Calculated properties

compound	symmetry	theory	density [g/cm³]	energy above competing phases [meV/atom]	states at Fermi level [per eV per atom]
NdFeSi	P4/nmm	GGA-PBEsol	6.86	-53	0.89